formula & space group & functional & result \\
\hline
La3Mg3Ga8 & Immm & r2SCAN meta-GGA & interband ε$_2$ at 3 eV 19; interband ε$_2$ at 5 eV 6.1 \\
CaRu$_2$Sb$_3$ & Cmcm, orthorhombic & r2SCAN meta-GGA & interband ε$_2$ at 3 eV 13; interband ε$_2$ at 5 eV 11 \\
NiPt$_2$Zn$_3$ & P4/mmm, tetragonal & r2SCAN meta-GGA & interband ε$_2$ at 0.5 eV 39; interband ε$_2$ at 0.75 eV 33; interband ε$_2$ at 1 eV 20; interband ε$_2$ at 1.25 eV 18; interband ε$_2$ at 1.5 eV 18; interband ε$_2$ at 2 eV 14 \\
NiAs-type MoN & - & r2SCAN meta-GGA & interband ε$_2$ at 3 eV 18; interband ε$_2$ at 5 eV 8.4 \\
LaIn$_2$Bi$_2$ & Cmcm, orthorhombic & r2SCAN+rVV10 & interband ε$_2$ at 3 eV 14; interband ε$_2$ at 5 eV 5.0 \\
SrLaPt & P4/mmm, tetragonal & r2SCAN meta-GGA & interband ε$_2$ at 3 eV 6.3; interband ε$_2$ at 5 eV 5.1 \\
Pd$_2$Ag$_5$Au$_5$ & C2/m, monoclinic & r2SCAN meta-GGA & interband ε$_2$ at 3 eV 7.6; interband ε$_2$ at 5 eV 4.5 \\
LaY$_2$Rh$_3$ & P$\bar{3}$m1, trigonal & r2SCAN meta-GGA & interband ε$_2$ at 3 eV 11; interband ε$_2$ at 5 eV 8.2 \\
Sc$_{10}$Ge$_3$Sb$_3$ & P$\bar{6}$2m, hexagonal & r2SCAN meta-GGA & interband ε$_2$ at 3 eV 12; interband ε$_2$ at 5 eV 11 \\
ScMgNi4 & F-43m & r2SCAN meta-GGA & interband ε$_2$ at 0.5 eV 92; interband ε$_2$ at 0.75 eV 81; interband ε$_2$ at 1 eV 41; interband ε$_2$ at 1.25 eV 38; interband ε$_2$ at 1.5 eV 35; interband ε$_2$ at 2 eV 14 \\
ScTiCu$_4$ZnAl & P4/mmm, tetragonal & r2SCAN meta-GGA & interband ε$_2$ at 0.5 eV 35; interband ε$_2$ at 0.75 eV 35; interband ε$_2$ at 1 eV 36; interband ε$_2$ at 1.25 eV 29; interband ε$_2$ at 1.5 eV 20; interband ε$_2$ at 2 eV 12 \\
CaLaInAl & F$\bar{4}$3m, cubic & r2SCAN meta-GGA & interband ε$_2$ at 3 eV 6.6; interband ε$_2$ at 5 eV 4.4 \\
ordered SrPd$_2$Sb$_{1.5}$As$_{0.5}$ & P$\bar{4}$m2, tetragonal & r2SCAN meta-GGA & interband ε$_2$ at 0.5 eV 86; interband ε$_2$ at 0.75 eV 51; interband ε$_2$ at 1 eV 33; interband ε$_2$ at 1.25 eV 25; interband ε$_2$ at 1.5 eV 13; interband ε$_2$ at 2 eV 7.5 \\
Tl$_3$Pb$_4$ & I4/mmm, tetragonal & r2SCAN meta-GGA & interband ε$_2$ at 0.5 eV 85; interband ε$_2$ at 0.75 eV 54; interband ε$_2$ at 1 eV 42; interband ε$_2$ at 1.25 eV 27; interband ε$_2$ at 1.5 eV 26; interband ε$_2$ at 2 eV 27 \\
Sr2NiSn6 & P-3m1 & r2SCAN meta-GGA & interband ε$_2$ at 0.5 eV 86; interband ε$_2$ at 0.75 eV 55; interband ε$_2$ at 1 eV 40; interband ε$_2$ at 1.25 eV 35; interband ε$_2$ at 1.5 eV 29; interband ε$_2$ at 2 eV 20 \\
CdSnSbAs & R3m, rhombohedral & r2SCAN+rVV10 & interband ε$_2$ at 3 eV 15; interband ε$_2$ at 5 eV 8.8 \\
SrPtGe & P$\bar{6}$m2, hexagonal & r2SCAN meta-GGA & interband ε$_2$ at 0.5 eV 20; interband ε$_2$ at 0.75 eV 7.5; interband ε$_2$ at 1 eV 11; interband ε$_2$ at 1.25 eV 5.7; interband ε$_2$ at 1.5 eV 16; interband ε$_2$ at 2 eV 8.4 \\
La$_2$PdAl$_6$Si$_4$ & R$\bar{3}$m, rhombohedral & r2SCAN meta-GGA & interband ε$_2$ at 0.5 eV 19; interband ε$_2$ at 0.75 eV 23; interband ε$_2$ at 1 eV 23; interband ε$_2$ at 1.25 eV 16; interband ε$_2$ at 1.5 eV 15; interband ε$_2$ at 2 eV 21 \\
UFe2Ge2 & I4/mmm & r2SCAN meta-GGA & interband ε$_2$ at 0.5 eV 33; interband ε$_2$ at 0.75 eV 38; interband ε$_2$ at 1 eV 33; interband ε$_2$ at 1.25 eV 25; interband ε$_2$ at 1.5 eV 21; interband ε$_2$ at 2 eV 16 \\
TiCu$_3$Zn & Cmcm, orthorhombic & r2SCAN meta-GGA & interband ε$_2$ at 0.5 eV 43; interband ε$_2$ at 0.75 eV 41; interband ε$_2$ at 1 eV 40; interband ε$_2$ at 1.25 eV 31; interband ε$_2$ at 1.5 eV 22; interband ε$_2$ at 2 eV 17 \\
Fe$_2$AlGe & Fm$\bar{3}$m, cubic & r2SCAN meta-GGA & interband ε$_2$ at 0.5 eV 34; interband ε$_2$ at 0.75 eV 26; interband ε$_2$ at 1 eV 8.5; interband ε$_2$ at 1.25 eV 7.3; interband ε$_2$ at 1.5 eV 8.9; interband ε$_2$ at 2 eV 22 \\
Sr$_2$ScHfAs$_4$ & P2/m, monoclinic & r2SCAN+rVV10 & interband ε$_2$ at 0.5 eV 15; interband ε$_2$ at 0.75 eV 16; interband ε$_2$ at 1 eV 7.5; interband ε$_2$ at 1.25 eV 12; interband ε$_2$ at 1.5 eV 11; interband ε$_2$ at 2 eV 9.4 \\
ordered CaPd$_2$Sb$_{1.5}$As$_{0.5}$ & P$\bar{4}$m2, tetragonal & r2SCAN meta-GGA & interband ε$_2$ at 3 eV 7.8; interband ε$_2$ at 5 eV 7.1 \\
Sc$_2$FeIr$_5$B$_2$ & P4/mbm, tetragonal & r2SCAN meta-GGA & interband ε$_2$ at 3 eV 20; interband ε$_2$ at 5 eV 12 \\